DFT results

a-As14S12Si26Te48 by r²SCAN+rVV10 (remark: a learned potential made the glass) => harmonic specific heat at 100 K 0.188 J g⁻¹ K⁻¹, harmonic specific heat at 150 K 0.227 J g⁻¹ K⁻¹, harmonic specific heat at 200 K 0.250 J g⁻¹ K⁻¹, harmonic specific heat at 250 K 0.265 J g⁻¹ K⁻¹, harmonic specific heat at 300 K 0.274 J g⁻¹ K⁻¹, harmonic specific heat at 400 K 0.285 J g⁻¹ K⁻¹
amorphous Al2O3-doped ZnO (16.3 mol% Al2O3) by r²SCAN+rVV10 (remark: a learned potential made the glass) => harmonic specific heat at 500 K 0.651 J g⁻¹ K⁻¹, harmonic specific heat at 600 K 0.673 J g⁻¹ K⁻¹
Cu43W57 metallic glass by r2SCAN (remark: a learned potential made the glass; the alloy has partly unmixed; some cells are partly ordered) => harmonic specific heat at 500 K 0.185 J g⁻¹ K⁻¹, harmonic specific heat at 600 K 0.186 J g⁻¹ K⁻¹
a-Ta0.8Ge0.2O2.4 by r²SCAN+rVV10 (remark: a learned potential made the glass) => harmonic specific heat at 100 K 0.137 J g⁻¹ K⁻¹, harmonic specific heat at 150 K 0.200 J g⁻¹ K⁻¹, harmonic specific heat at 200 K 0.248 J g⁻¹ K⁻¹, harmonic specific heat at 250 K 0.285 J g⁻¹ K⁻¹, harmonic specific heat at 300 K 0.313 J g⁻¹ K⁻¹, harmonic specific heat at 400 K 0.352 J g⁻¹ K⁻¹
a-Si0.87Al0.13OxNy (N/(N+O) = 0.76) by r²SCAN+rVV10 (remark: a learned potential made the glass) => harmonic specific heat at 500 K 0.962 J g⁻¹ K⁻¹, harmonic specific heat at 600 K 1.03 J g⁻¹ K⁻¹
amorphous Nb2O5/GeO2/TeO2-doped ZrO2 (11.7 mol% Nb2O5, 5.6 mol% GeO2 and 5.6 mol% TeO2) by r²SCAN+rVV10 (remark: a learned potential made the glass) => harmonic specific heat at 500 K 0.546 J g⁻¹ K⁻¹, harmonic specific heat at 600 K 0.564 J g⁻¹ K⁻¹
amorphous Si58B42 oxynitride with 47% N by r²SCAN+rVV10 (remark: a learned potential made the glass) => harmonic specific heat at 500 K 1.06 J g⁻¹ K⁻¹, harmonic specific heat at 600 K 1.14 J g⁻¹ K⁻¹
a-HfO2-SiO2-Al2O3-MgO (25.4 mol% SiO2, 11.6 mol% MgO and 5.8 mol% Al2O3, balance HfO2) by r²SCAN+rVV10 (remark: a learned potential made the glass) => harmonic specific heat at 500 K 0.440 J g⁻¹ K⁻¹, harmonic specific heat at 600 K 0.459 J g⁻¹ K⁻¹